Calculated properties

We ran B3LYP+SOC on triclinic Cu₂In₂TeSeS₂ [P1] and found that its cell volume V is 414.4 Å³, its number of atoms in the cell is 16 and its volume per atom is 25.90 Å³.
When tetragonal La₂Au₄Al₃Si [P4̄m2] is calculated with r²SCAN, the cell volume V (Z = 1) is 204.7 Å³ and the volume per atom is 20.47 Å³.
We ran WC on Ag [Fm-3m] and found that its cell volume V is 66.91 Å³, its number of atoms in the cell is 4 and its volume per atom is 16.73 Å³.
We ran r2SCAN+rVV10 on Sc5Ti6B10C6 [P-3m1] and found that its cell volume V (27 atoms) is 271.4 Å³.
When orthorhombic PbSnS₂ [Pmm2] is calculated with LDA, the cell volume V (4 atoms) is 96.16 Å³ and the volume per atom is 24.04 Å³.
We ran HSE on orthorhombic HfV₂C₂ [Immm] and found that its cell volume V is 118.6 Å³ and its number of atoms in the cell is 10.
We ran r2SCAN+D3(BJ) on rhombohedral titanium ditelluride [R3m] and found that its cell volume V (hexagonal axes) is 248.0 Å³, its number of atoms in the cell is 9 and its volume per atom is 27.56 Å³.
We ran r²SCAN on cubic CuAl₂S₄ [Fd3̄m] and found that its cell volume V (56 atoms) is 970.5 Å³.